Calculations on FeBi2F8 [C2/m] (+1.5% biaxial strain in the (001) plane) with r²SCAN+rVV10 yield a volume of 14 Å³ per atom.